Simulation summary

We ran DFT-HSE06 on RuCu₂Al₃ (P3̄m1, trigonal) and found that its conventional cell volume (6 atoms) is 78.85 Å³.
We ran DFT-PBEsol on Ti₅MoCu₄ (P4/mmm, tetragonal) and found that its volume of the conventional unit cell is 143.2 Å³ and its number of formula units Z is 1.
When Ag2GeSSe2 (Cmc21) is calculated with DFT-HSE06, the cell volume is 594.5 Å³ and the number of atoms in the cell is 24.
When SrZnF₄ (I4₁/a, tetragonal) is calculated with MACE-MPA-0 (machine-learned potential), the volume of the unit cell is 366.8 Å³, the number of formula units Z is 4 and the volume per atom is 15.28 Å³.
We ran DFT-r2SCAN on LuO₂ (Immm, orthorhombic) and found that its cell volume V is 152.6 Å³ and its number of formula units Z is 4.
We ran DFT-PBE on GaB₂AsSb₂ (P3m1, trigonal) and found that its cell volume V (Z = 1) is 121.2 Å³.
When Ag₂MnOF₄ (Cmcm, orthorhombic) is calculated with PBE+U, the unit cell volume (Z = 4) is 520.3 Å³ and the volume per atom is 16.26 Å³.
We ran DFT-r2SCAN on Cr₅FeIr₂N₂ (I4/mmm, tetragonal) (remark: doubtful: the cells may be in different spin or electronic states, so their differences needn't come from the stated change) and found that its conventional cell volume (Z = 2) is 234.1 Å³ and its volume per atom is 11.71 Å³.
We ran r²SCAN+rVV10 on CaPdO₃ (P6₃mc, hexagonal) and found that its unit-cell volume (10 atoms) is 131.0 Å³.
When Ni₃Se₄O₁₀Cl₂ (C2/m, monoclinic) is calculated with r²SCAN+U, the unit cell volume is 555.6 Å³, the number of atoms in the cell is 38 and the volume per atom is 14.62 Å³.
We ran DFT-r2SCAN on UCuP₂ (I4/mmm, tetragonal) and found that its unit cell volume is 272.8 Å³ and its number of atoms in the cell is 16.
When Ba2GeAs2 (P21/c) is calculated with PBEsol+D3(BJ), the cell volume V is 584.1 Å³ and the number of atoms in the cell is 20.